Simulation summary

At the r²SCAN level, YRhPdZn (F-43m, No. 216) shows an Y 4d partial density of states at the Fermi level per eV per Y atom of 0.52, a Rh 4d partial density of states at the Fermi level per eV per Rh atom of 0.49, a Pd 4d partial density of states at the Fermi level per eV per Pd atom of 0.29 and a Zn 3d partial density of states at the Fermi level per eV per Zn atom of 0.008.

According to r²SCAN, Li4MgPt2Al (P-4m2, No. 115) has a Pt 5d partial density of states at the Fermi level per eV per Pt atom of 0.17 and an Al 3p partial density of states at the Fermi level per eV per Al atom of 0.68.

According to r²SCAN+rVV10, SrCaNi (P2_1/m, No. 11) has a Sr 4d partial density of states at the Fermi level per eV per Sr atom of 0.72, a Ca 3d partial density of states at the Fermi level per eV per Ca atom of 0.46 and a Ni 3d partial density of states at the Fermi level per eV per Ni atom of 0.58.

At the r²SCAN level, LaGaGe (Cc) shows a La 5d partial density of states at the Fermi level per eV per La atom of 0.26, a La 4f partial density of states at the Fermi level per eV per La atom of 0.052, a Ga 4s partial density of states at the Fermi level per eV per Ga atom of 0.046, a Ga 4p partial density of states at the Fermi level per eV per Ga atom of 0.091, a Ge 4s partial density of states at the Fermi level per eV per Ge atom of 0.036 and a Ge 4p partial density of states at the Fermi level per eV per Ge atom of 0.079.